Computed values

orthorhombic Ag1 Br5 Ca1 K2 (space group Cmc2₁, no. 36) | r2SCAN+rVV10 | theoretical E_g^dir 3.25 eV
tetragonal Au1 Cu2 In1 S4 (space group I-42m, no. 121) | DFT-r2SCAN | plasma frequency 3.33 eV | rms Fermi velocity ⟨v_F²⟩^(1/2) 3.36 ×10⁵ m/s | ρ_0λ product 16.8 ×10⁻¹⁶ Ω m² | minimum plasma frequency 3.09 eV | max. plasma freq. 3.76 eV | ρ_0λ along the best axis 13.7 ×10⁻¹⁶ Ω m²
tetragonal Cd1 Co3 O4 (space group P-4m2, no. 115) | DFT-PBEsol (remark: not the ground state) | elastic modulus C44 22.02 GPa | maximum atom-resolved spin moment 2.290 Bohr magnetons
YAs3O9 (space group Cc), holes | HSE06 + SOC (remark: The holes are so heavy that they may hop rather than move in bands, which the calculation assumes) | absolute Seebeck coefficient S(T = 300 K) at doping level N = 1e+18 cm⁻³ 712 μV K⁻¹ | absolute Seebeck coefficient S(T = 300 K) at doping level N = 1e+19 cm⁻³ 514 μV K⁻¹ | absolute Seebeck coefficient S(T = 300 K) at doping level N = 1e+20 cm⁻³ 316 μV K⁻¹ | absolute Seebeck coefficient S(T = 300 K) at doping level N = 1e+21 cm⁻³ 122 μV K⁻¹
monoclinic Ca3 O12 Ti4 Y1 (space group Pm, no. 6) | r2SCAN+U | magnetization M 0.05 μ_B/atom
cubic Ca2 Co1 H6 Li1 (space group Fm-3m, no. 225) | DFT-r2SCAN | theoretical band gap 1.43 eV
monoclinic Cu4 S6 Ti3 (space group P2₁/m, no. 11), double counting: fixed, bands: r2scan, kelvin: 600 | r2SCAN+DMFT at 600 K with a fixed double counting | magnetic-ion character at the poorer band edge in DMFT, set to 0 if gapless or if a wide band determines the gap 0.00 %
monoclinic Ca2 Hf1 N4 V1 (space group P2/m, no. 10), with the lattice vectors of Ca₂HfTaN₄ | WC (remark: doubtful: the cells may be in different spin or electronic states, so their differences needn't come from the stated change) | electronic DOS in a window of about ±0.2 eV centered on the Fermi energy 0.404 states/eV per atom
TlSe-type InGaTe2 (space group I4/mcm) | MS-PBEl | V/N 30.7 A^3/atom
monoclinic Ca1 Ga2 O4 (space group P2₁/c, no. 14), Mg replacing Ga (Mg_Ga), 4e site (0.24, 0.06, 0.37) | r2SCAN with HSE06 band edges | ZPL energy for electron capture by the 0 charge state 3.76 eV | Franck–Condon relaxation energy on electron trapping by the 0 charge state 1.00 eV | average phonon energy for electron capture in charge state 0 51 meV | lower bound on the Huang–Rhys factor S for electron capture in charge state 0 19.5 | classical ΔE_b for nonradiative electron capture at charge 0 1.91 eV | emission peak energy for radiative electron capture in charge state 0 2.76 eV
orthorhombic Cu2 O3 Sr1 (space group Cmmm, no. 65), H replacing O (H_O) (6-fold site), 1 out of 18 | HISS | electronic DOS in a window of about ±0.4 eV centered on the Fermi energy 0.212 states/eV per atom
Sr3AlAs3 (space group Cmce) | r2SCAN+rVV10 | rms vibrational amplitude of Sr in the a direction at 298 K 0.107 Å | r.m.s. amplitude of vibration of strontium parallel to the b axis at 298 K 0.109 Å | 298 K rms displacement ⟨u_c²⟩^(1/2) of strontium atoms 0.103 Å | rms vibrational amplitude of Al in the a direction at 298 K 0.094 Å | r.m.s. amplitude of vibration of aluminum parallel to the b axis at 298 K 0.093 Å | 298 K rms displacement ⟨u_c²⟩^(1/2) of aluminum atoms 0.095 Å
cubic Ru2 Si1 (space group Fm-3m, no. 225) | DFT-r2SCAN | magnetization M 0.00 μ_B/atom
MnB4 (space group Im-3m) | PBEsol+DMFT at 600 K with a fixed double counting | magnetic-ion character at the poorer band edge in DMFT, set to 0 if gapless or if a wide band determines the gap 0.00 %
tetragonal As1 Ni1 Zn1 (space group P-42m, no. 111) | DFT-r2SCAN | D_calc 7.53 g/cm3 | E_hull (compound itself excluded from the hull) 68 meV/atom | cohesive energy 3.19 eV/atom | DOS at the Fermi level 0.35 per eV per atom
tetragonal Ga4 Mg5 Pd1 (space group P4/mmm, no. 123) | DFT-r2SCAN | interband imaginary permittivity ε″ at 0.5 eV 152 | interband imaginary permittivity ε″ at 0.75 eV 87 | interband imaginary permittivity ε″ at 1 eV 42 | interband imaginary permittivity ε″ at 1.25 eV 19 | interband imaginary permittivity ε″ at 1.5 eV 12 | interband imaginary permittivity ε″ at 2 eV 5.8
tetragonal Ca1 Co1 Mg1 S4 Sn1 (space group I-4m2, no. 119) | DFT-r2SCAN | V/N 19.6 A^3/atom
trigonal Ba1 Sn2 Te3 (space group P-3m1, no. 164) | PET-OMat-S (machine-learned potential) (remark: without LO-TO splitting) | highest Γ-point phonon frequency 123 cm⁻¹
wurtzite AlN, complex formed by S replacing N and Zr replacing Al (S_N–Zr_Al) | DFT-HSE06 | (+/2+) thermodynamic transition level above the valence band edge 3.47 eV | (+/2+) thermodynamic transition level below the conduction band edge 2.13 eV | (0/+) thermodynamic transition level above the valence band edge 4.36 eV | (0/+) thermodynamic transition level below the conduction band edge 1.24 eV | (-/0) thermodynamic transition level above the valence band edge 5.54 eV | (-/0) thermodynamic transition level below the conduction band edge 0.06 eV
PrPdSn (space group P-62m), (10-10) surface, ending in half a plane of PrPdSn over Sn | DFT-r2SCAN | mean in-plane tensile surface stress 1.1 N/m
NiGe(001)/Ge(001) interface with N substituted for Ge, at a coverage of 1.03 × 10¹⁴ atoms cm⁻² | DFT-HSE06 (remark: another sort of site lies lower; the Fermi level reaches a band edge; an idealized interface; the same calculation in r2SCAN failed its lab check) | n-type SBH 0.58 eV | Schottky barrier height to p-type material, φ_Bp 0.16 eV
monoclinic Be2 Te3 Zn1 (space group Cc, no. 9), holes | r2SCAN + SOC | maximum PF/τ at 300 K 5.8 ×10¹⁰ W/(m K² s) | maximum PF/τ at 600 K 17 ×10¹⁰ W/(m K² s) | maximum PF/τ at 900 K 31 ×10¹⁰ W/(m K² s)
monoclinic Ca1 O10 S6 Sb10 (space group C2/c, no. 15), S vacancy defect (Vac_S), 8f site at (0.2, 0.48, 0.97) | DFT-HSE06 (remark: further charges may be stable; The perfect crystal gains by a distortion that a defect or a carrier set off in another calculation, so it is probably unstable at 0 K, and these numbers are for the undistorted form) | (0/2+) thermodynamic transition level above the valence band edge 1.19 eV | (0/2+) thermodynamic transition level below the conduction band edge 1.32 eV
orthorhombic Cd1 Pb2 S1 Se2 (space group Imm2, no. 44) | DFT-r2SCAN | formation energy per atom -0.66 eV/atom